DFT results

[PBEsol] HfSn₃S₄Te₄ in C2: unit cell volume (Z = 2) = 652.3 Å³, volume per atom = 27.18 Å³
[r2SCAN+rVV10] SbTeBr in Pnma: unit cell volume (12 atoms) = 394.7 Å³
[r2SCAN] LiY₄Co₃C₄ in Fmmm: unit cell volume = 752.6 Å³, number of formula units Z = 4
[vdW-DF-cx] disodium disulfide in C2/m: unit cell volume (8 atoms) = 171.7 Å³, volume per atom = 21.46 Å³
[rigid-ion Morse (force field)] CaSn₂O₅ in C2/c: unit cell volume = 455.2 Å³, number of atoms in the cell = 32
[PET-OMAD-S (machine-learned potential)] Zn6STe5 in C222: unit cell volume (Z = 2) = 632.9 Å³
[PET-MAD-S 1.6 (machine-learned potential)] In2GaSbAs2 in Imm2: unit cell volume = 342.8 Å³, number of atoms in the cell = 12
[r2SCAN] Mn₆Zn₂CN in Fm3̄m (remark: doubtful: two programs disagree under PBEsol): unit cell volume = 503.6 Å³, number of formula units Z = 4
[PBEsol] Mg₂Zn₃SSe₄ in P1: unit cell volume = 231.4 Å³, number of atoms in the cell = 10, volume per atom = 23.14 Å³
[PET-MAD-S 1.6 (machine-learned potential)] rhombohedral gallium(III) fluoride: unit cell volume (hexagonal axes, Z = 6) = 274.7 Å³
[r2SCAN+rVV10] BaCoP in P4/nmm: unit cell volume (6 atoms) = 146.6 Å³
[r2SCAN] Ta3Mo2WB6 in C2: unit cell volume = 258.1 Å³, number of atoms in the cell = 24, volume per atom = 10.75 Å³
[PBEsol] AgMg₂GaSe₄ in Pmn2₁: unit cell volume (Z = 2) = 404.2 Å³, volume per atom = 25.26 Å³
[LDA] MnAuCoGe in F4̄3m: unit cell volume = 215.4 Å³, number of atoms in the cell = 16
[MACE-MPA-0 (machine-learned potential)] TaMoCo6 in P4/mmm: unit cell volume (8 atoms) = 95.14 Å³
[SevenNet-0 (machine-learned potential)] LaCu₂ in P6/mmm: unit cell volume (3 atoms) = 61.66 Å³, volume per atom = 20.55 Å³
[HSE06] rutile hafnium(IV) oxide: unit cell volume = 75.48 Å³, number of formula units Z = 2, volume per atom = 12.58 Å³
[HSE06] Hf₃Ag₂AuZn₆ in Immm: unit cell volume = 399.8 Å³, number of atoms in the cell = 24, volume per atom = 16.66 Å³
[LDA] C40 WAl₂: unit cell volume (9 atoms) = 133.2 Å³, volume per atom = 14.81 Å³
[MACE-MPA-0 (machine-learned potential)] HfTa₂Nb₂C₅ in C2/m: unit cell volume (20 atoms) = 230.3 Å³
[PBEsol] Rh2O3 in R-3c: unit cell volume (hexagonal axes, 30 atoms) = 314.0 Å³
[PBE+D3(BJ)] TaWS₂Se₂ in P3m1: unit cell volume (12 atoms) = 231.7 Å³, volume per atom = 19.31 Å³
[r2SCAN+rVV10] mixed-valence perovskite CsAuBr₃: unit cell volume = 663.8 Å³, number of atoms in the cell = 20
[PBEsol] MgHf4N5 in I4/m: unit cell volume (Z = 2) = 223.6 Å³, volume per atom = 11.18 Å³
[r2SCAN] TiAgAl in Immm: unit cell volume = 197.2 Å³, number of atoms in the cell = 12
[PET-OMAD-S (machine-learned potential)] vanadium(III) nitride in P6₃/mmc: unit cell volume = 33.60 Å³, number of atoms in the cell = 4, volume per atom = 8.399 Å³
[mBEEF] RbBiSeTe in R3m: unit cell volume (hexagonal axes) = 431.5 Å³, number of atoms in the cell = 12
[PBE] TiMoCN in R3m: unit cell volume (hexagonal axes, 12 atoms) = 121.1 Å³
[MACE-MPA-0 (machine-learned potential)] LaP₂O₄I in P4/mmm: unit cell volume (8 atoms) = 122.0 Å³, volume per atom = 15.25 Å³
[PBEsol] IrCu in R3̄m: unit cell volume (hexagonal axes, Z = 3) = 77.82 Å³, volume per atom = 12.97 Å³
[HSE06+D3] cadmium gallium sulfide in I4̄: unit cell volume (14 atoms) = 305.5 Å³
[r2SCAN] Ta₃B₄ in Immm: unit cell volume (14 atoms) = 144.2 Å³